Calculated properties

Within HSE06, CuCsO (space group I4/mmm) (temperature: 300) is found to have a lattice thermal conductivity along the most conductive direction at 300 K from the Boltzmann transport equation with HSE06 of 0.86 W/m-K, a directionally averaged lattice thermal conductivity κ$_L$ of the isotopically pure crystal at 300 K from the HSE06 phonon BTE of 0.82 W/m-K, a Γ$_{4ph}$/Γ$_{total}$ of heat-carrying modes (300 K, BTE, HSE06) of 18.8 %, a HSE06 BTE mean free path Λ$_{50}$ at 50% thermal conductivity accumulation at 300 K of 8.0 nm, a lattice thermal conductivity along the a axis at 300 K from the Boltzmann transport equation with HSE06 of 0.80 W/m-K and a bb component of the lattice thermal conductivity tensor at 300 K (BTE with HSE06 force constants) of 0.80 W/m-K. Within HSE06, Ruddlesden-Popper Ba2SnO4 (space group I4/mmm) is found to have a lattice thermal conductivity along the most conductive direction at 300 K from the Boltzmann transport equation with HSE06 of 5.74 W/m-K.